First-principles data

Formula; Symmetry; System; Method; Remark; Result
AuSn(0001) [P63/mmc] on MgCu2(111) [Fd-3m]; -; -; r²SCAN+rVV10; -; closest atomic contact across the interface 2.54 Å
ZnAu5Sb; P4/mmm, #123; -; r2SCAN; -; N(E_F) 0.36 per eV per atom
Nb3LaBa4O12; Fmm2, #42; -; r2SCAN; -; "shortest Nb–O distance 1.92 Å; shortest La–O distance 2.30 Å; shortest Ba–O distance 2.76 Å"
Na2Te(111) [Fm-3m] on Mg2Ge(111) [Fm-3m]; -; -; r²SCAN+rVV10; -; "work of separation per unit area 0.38 J m-2; closest atomic contact across the interface 3.00 Å; interface dipole -0.94 eV"
Cu2MgGeTe4; I-42m; neutral Cu vacancy; r2SCAN; -; vacancy-induced change in total magnetic moment 0.00 Bohr magnetons
alpha-silver gallium oxide(11-20) surface; -; top layer AgGaO2, then AgGaO2, from the bulk band edges; HSE06; -; CBM depth below vacuum 4.0 eV
Ba2ScAsS2O4; I4/mmm; -; vdW-DF2; -; V/N 18 Å3/atom
SrBi2Ta2O9(110) [Cmc21]/CuGaSe2(101) [I-42d] interface; -; -; r²SCAN+rVV10 with HSE06 band edges; -; "valence-band offset (SrBi2Ta2O9 minus CuGaSe2) -2.00 eV; conduction-band offset (SrBi2Ta2O9 minus CuGaSe2) 0.375 eV"
MoBi6O12; R-3, #148; -; r2SCAN; -; "ε_∞ 6.58; lattice contribution to the permittivity ε_latt 70.8; index of refraction 2.57; birefringence 0.029; normal-incidence reflectivity from ε_∞ 0.193; α_el 45.4 Å³ per formula unit"
O (oxygen); P42/mnm, #136; -; rev-vdW-DF2; -; V/N 18 Å3/atom
NiCr3; Pm-3n, #223; +1% biaxial strain in (001), no Poisson relaxation; r2SCAN; -; "average nearest-neighbour interatomic distance 2.298 Å; shortest Ni–neighbor distance in the first coordination shell 2.493 Å; distance from nickel to the furthest atom in its first coordination sphere 2.509 Å"
ScAl7N8; Cm; Cr on Sc's site; r²SCAN with HSE06 band edges; -; emission FWHM at 300 K for hole capture in charge state 0 0.60 eV
VZn3 on 3C-SiC(110); -; -; r²SCAN with HSE06 band edges; this method failed its lab check; "n-type barrier height 0.50 eV; p-type barrier height 1.72 eV"
ZnLi2GeSe4; I-42m, #121; -; r2SCAN; -; formation energy -0.9 eV/atom
Fe3Sr3Si2SbO14; P321, #150; nickel substituting for iron (Ni_Fe), 1 of 6 replaced; BEEF-vdW; not the ground state; "net spin magnetization integrated over the cell 28 Bohr magnetons; largest atomic spin magnetic moment 3.953 Bohr magnetons"
Rh2YLaB2N2; P4mm, #99; -; r2SCAN; -; "single-crystal elastic constant C11 252 GPa; single-crystal elastic constant C12 137 GPa; single-crystal elastic constant C13 150 GPa; single-crystal elastic constant C33 317 GPa; single-crystal elastic constant C44 79.3 GPa; single-crystal elastic constant C66 117 GPa"